Simulation summary

Hg1 S1 Sn1 (space group P21/m), p-type transport | HSE06+SOC | maximum PF/τ at 300 K 9.0 ×10¹⁰ W/(m K² s) | maximum PF/τ at 600 K 20 ×10¹⁰ W/(m K² s) | maximum PF/τ at 900 K 26 ×10¹⁰ W/(m K² s)
Ag2 F8 Hf1 Rb1 (space group C2/m) | r²SCAN | minimum Hf–F interatomic distance 2.00 Å | minimum Ag–F interatomic distance 2.13 Å | minimum Rb–F interatomic distance 2.72 Å
IrMo gate on Al2O3 | r²SCAN (remark: a learned potential made the glass; this method failed a lab check: effective work function on HfO₂) | effective work function (EWF) 4.35 eV
Cd2 Mg2 Rb1 Sb3 (space group P-4m2) | r²SCAN+rVV10 | E_form -0.43 eV per atom
Ba1 Cu1 O7 V2 (space group Pnma) | HSE | largest magnitude of the magnetisation integrated over one Cu-centred atomic sphere 0.77 μB
pyrite PtP2 | GW (G0W0 from r²SCAN) | calculated direct band gap 2.05 eV | quasiparticle renormalization factor Z at the VBM 0.79 | Z(CBM) 0.78 | calculated smallest same-k valence-to-conduction gap with SOC 2.08 eV
Lu1 Te3 Y1 (space group C2) | r²SCAN+rVV10 | hull distance 0.0 meV atom⁻¹ | cohesive energy Ec 4.91 eV per atom | mass density 6.39 g/cm³ | SOC-corrected formation energy -1.608 eV per atom
KNa2IrCl6 (space group R3) | r²SCAN+rVV10 | E_form -1.58 eV per atom
C15H14N2 (space group Fdd2) | r²SCAN+rVV10 | me* along a 12 m₀ | electron effective mass along the c axis 15 m₀ | effective mass of electrons along the crystallographic b axis 21 m₀
Ge1 Pt1 Sn1 (space group F-43m), (110) slab, t_film = 8.8 Å | r²SCAN | surface energy γ 0.67 J m⁻²
Au1 Fe1 Pt2 (space group R-3m) | r²SCAN | modulus of rigidity 51.1 GPa | Young's modulus E 141 GPa | ν 0.38 | mass density 17.5 g/cm³ | bulk modulus −V(∂P/∂V) 197 GPa | A^U 1.2
C5H18N2O21Se6V3 (space group P1) | r²SCAN+U+rVV10 | minimum H–O interatomic distance 0.99 Å | minimum N–H interatomic distance 1.03 Å | minimum H–C interatomic distance 1.09 Å | minimum V–O interatomic distance 1.59 Å | minimum O–Se interatomic distance 1.66 Å
Hf2 Sc1 Si2 (space group P4/mbm) | r²SCAN | imaginary part of the interband dielectric function at 0.5 eV 44 | imaginary part of the interband dielectric function at 0.75 eV 36 | imaginary part of the interband dielectric function at 1 eV 32 | imaginary part of the interband dielectric function at 1.25 eV 27 | imaginary part of the interband dielectric function at 1.5 eV 20 | imaginary part of the interband dielectric function at 2 eV 20
Hg1 Mg1 S2 (space group R3m), (01-18) slab, top layer Hg1 Mg1 S2, then Hg1 Mg1 S2, from the bulk band edges | HSE | surface electron affinity (EA) 4.72 eV
Ca1 Cu4 La1 Si2 (space group P-6m2) | r²SCAN | elastic stiffness constant C11 190 GPa | elastic stiffness constant C12 66.5 GPa | elastic stiffness constant C13 31.9 GPa | elastic stiffness constant C33 108 GPa | elastic stiffness constant C44 23.6 GPa
non-crystalline Ge25Se48Te27 | r²SCAN+rVV10 (remark: a learned potential made the glass; this method failed its lab check; its conductivities tend to be low) | Allen-Feldman thermal conductivity at 600 K 0.122 W/m·K
Hf3 N4 Ti1 (space group R-3m) | r²SCAN | modulus of rigidity 175 GPa | Young's modulus E 433 GPa
Sr2Ca2BiSbO (space group I4mm), electrons | HSE06+SOC | maximum PF/τ at 300 K 2.6 ×10¹⁰ W/(m K² s) | maximum PF/τ at 600 K 6.9 ×10¹⁰ W/(m K² s) | maximum PF/τ at 900 K 15 ×10¹⁰ W/(m K² s)
As1 P2 Sr3 (space group P-62m) | r²SCAN+rVV10 | hydrostatic pressure coefficient of the energy gap 12.5 meV/GPa | calculated derivative of the band gap with respect to ln V -0.59 eV | calculated dE_g^dir/d ln V -1.10 eV | bulk modulus −V(∂P/∂V) 47.5 GPa
MgZnSnO4 (space group Imma) | rigid-ion Morse (force field) | minimum optical phonon frequency ω_min at the Γ point (imaginary modes negative) 130.9 1/cm
CdZnSe2 (space group Cm), Se vacancy, site 2a at 0.93 0 0.32, in the growth that favours it most | r²SCAN+rVV10 with HSE06 band edges (remark: further charges may be stable) | formation energy (EF = Eg/2) 1.75 eV
C6H12Li2O12S2 (space group P-1) | r²SCAN+rVV10 | elastic stiffness constant C24 3.6 GPa | elastic stiffness constant C25 -2.5 GPa | elastic stiffness constant C26 1.3 GPa | elastic stiffness constant C34 10.0 GPa | elastic stiffness constant C35 -14.9 GPa | elastic stiffness constant C36 0.0 GPa
Ga7 In1 Se5 Te3 (space group P3m1), point defect Cd_{Ga} (site 3 of 7), 1-in-21 replacement | r²SCAN+D3(BJ) | lattice constant a 3.924 Å | unit cell dimension c 32.88 Å | mean dopant–neighbour distance over the 4 closest atoms 2.701 Å | change in average atomic volume 0.060 %
S1 Se1 Ti1 (space group R3m), 2:2 superlattice | GFN1-xTB (tight binding) | N(E) within ~0.4 eV of EF 1.698 states/eV per atom
D022 VPd3 (space group I4/mmm) | r²SCAN | average on-site force constant of V 96 N/m | average on-site force constant of Pd 150 N/m
As1 Cu3 O4 (space group I-42m) | r²SCAN (remark: has imaginary modes) | most negative phonon frequency -95 1/cm
Ca2Mn3O8 (space group C2/m), (100) surface, ending in Ca over 4 O, from the bulk band edges | HSE | surface electron affinity (EA) 0.61 eV
Al2 Ir2 Mg1 (space group P4/mbm) | r²SCAN | Fermi-level density of states g(EF) in the presence of SOC 0.27 per eV per atom | cohesive energy including spin-orbit coupling 5.12 eV per atom
Au2 Pd5 Ta1 (space group I4/mmm) | r²SCAN | V/N 15.7 Å3/atom
Si1 Te1 (space group R-3m), 2D sheet, thickness of 3 layers | LDA | cleaving energy 0.19 J m⁻²
cubic ZrMo2(111) on a cubic HfW2(111) substrate | r²SCAN+rVV10 | work of separation 6.92 J m⁻² | minimum interfacial distance 2.70 Å | work function difference (ZrMo2 minus HfW2) -1.60 eV
Gd1 Li1 S1 Se1 (space group R3m) | HSE | calculated direct band gap 2.64 eV